r2SCAN+rVV10 predicts that a-Si28.2Y8.3B5O23.4N35.2 (remark: a learned potential made the glass) has an isochoric specific heat capacity from harmonic phonons at 100 K of 0.194 J/(g K), an isochoric specific heat capacity from harmonic phonons at 150 K of 0.320 J/(g K), an isochoric specific heat capacity from harmonic phonons at 200 K of 0.432 J/(g K), an isochoric specific heat capacity from harmonic phonons at 250 K of 0.527 J/(g K), an isochoric specific heat capacity from harmonic phonons at 300 K of 0.607 J/(g K) and an isochoric specific heat capacity from harmonic phonons at 400 K of 0.726 J/(g K).

HSE gives MnO2Pd (R-3m) (remark: doubtful: the run may have ended in a false, metastable or unconverged electronic or spin state) a wavenumber of the lowest-lying optical phonon at the Brillouin zone centre (negative if imaginary) of -1332 cm⁻¹.

r2SCAN+rVV10 predicts that C8H6CdCl2N4 (Cmcm) has a mean Bader atomic volume of cadmium of 15.4 Å3, a mean Bader atomic volume of carbon of 10.6 Å3, a mean Bader atomic volume of nitrogen of 14.2 Å3, a mean Bader atomic volume of hydrogen of 5.0 Å3 and a mean Bader atomic volume of chlorine of 30.1 Å3.

r²SCAN gives AlB2GaO7Sr (R3) (+3% (0001) biaxial strain, out-of-plane dimension fixed) a wavenumber of the lowest-lying optical phonon at the Brillouin zone centre (negative if imaginary) of 58.30 cm⁻¹.

rev-vdW-DF2 predicts that a two-dimensional (2D) nanosheet of S4Se2Sn3 (C2/m) (layer number N = 1) has a surface ionization energy of 6.34 eV.

r²SCAN predicts that Au4MgSr2Zn3 (P-4m2) has an elastic constant C11 of 88.5 GPa, an elastic constant C12 of 45.0 GPa, an elastic constant C13 of 65.4 GPa, an elastic constant C33 of 83.2 GPa, an elastic constant C44 of 21.6 GPa and an elastic constant C66 of 11.7 GPa.

r²SCAN gives CaAl2S4 (Fddd) (at 600 K) a cubic anharmonicity of the forces at classical thermal amplitudes as a percentage of the harmonic term of 22, a percentage of the inverse lifetime of heat-carrying phonons due to four-phonon collisions of 13 and a percentage of κ_lat carried by phonon coherences of 37.

r²SCAN predicts that CInMgSc2 (P4/mmm) has a density of electronic states at εF of 0.50 per eV per atom.